Calculated properties

Ru3Sn7 in Im-3m, (1 1 1) surface, outermost layer Sn, subsurface Ru3Sn3 / DFT (r2SCAN) / surface energy per unit area: 1.01 J/m²
BaCuAg in P-6m2 / DFT (r2SCAN) / mean net atomic charge of Ba from Bader analysis: 1.23 e / mean net atomic charge of Cu from Bader analysis: -0.51 e / mean net atomic charge of Ag from Bader analysis: -0.73 e
MgCdZn2Te4 in I-42m / GW (G0W0 from r2SCAN) / calculated lowest direct bandgap: 2.63 eV / Z_VBM: 0.78 / quasiparticle residue at the bottom of the conduction band: 0.80 / calculated SOC-corrected band gap: 2.36 eV / calculated direct band gap with SOC: 2.36 eV
Y3Ge6N11 in P4bm / DFT (r2SCAN) / yttrium 4d occupation number per atom: 1.2 / DOS-weighted average of E − E_VBM over occupied Y 4d states: -2.29 eV / germanium 4s occupation number per atom: 0.9 / DOS-weighted average of E − E_VBM over occupied Ge 4s states: -10.55 eV / germanium 4p occupation number per atom: 1.2 / DOS-weighted average of E − E_VBM over occupied Ge 4p states: -4.19 eV
CsNaS2 in Imm2 / DFT (LDA) / atomic volume: 33.1 Å³/atom
Be3Nb in R-3m, neutral Be vacancy (site 3 of 3), 48-atom cell / hybrid DFT (HSE06) / average DOS within approximately ±0.4 eV of the Fermi level: 0.253 states/eV per atom
YScAl in Cmcm / DFT (r2SCAN) / principal EFG component Vzz at the Al site: -0.54 ×10²¹ V/m² / EFG asymmetry (Al): 0.64 / Al quadrupolar coupling constant CQ (absolute value): 1.93 MHz / position of the highest-frequency peak in the aluminum NQR spectrum: 0.540 MHz
SrGeO3 in P-1, (0 0 1) surface, outermost layer 2 Sr, subsurface a half-occupied layer of O and O, from the bulk band edges / DFT (r2SCAN) / surface ionization energy: 4.88 eV
Mg4MnSe5 in Cm / r2SCAN+rVV10 / density-of-states mass of conduction electrons: 0.26 m₀ / conduction band effective density of states Nc at 300 K: 3.3e+18 cm^-3 / energy offset of the next same-spin conduction band: 0.31 eV / hole effective mass: 3.3 m₀ / density of states effective mass of holes: 4.8 m₀ / effective density of states at the valence band edge at 300 K: 2.6e+20 cm^-3
YScCu2Ge2 in P3m1 / SCAN (remark: doubtful: it includes the strain energy of another functional's geometry) / E_form: -0.78 eV atom⁻¹
CsRbK2Zn2O4 in Amm2 / rMS-RPBEl / E_form: -1.15 eV atom⁻¹
Zr2Fe2Al in Cmmm / DFT (r2SCAN) / elastic stiffness C44: 67.5 GPa / elastic stiffness C55: 81.1 GPa / elastic stiffness C66: 89.8 GPa